Calculated properties

Task: estimate the r²SCAN result for rhombohedral BaTeO3 (R3m, No. 160).
Answer: cell volume V (hexagonal axes) 263.6 Å³ and number of atoms in the cell 15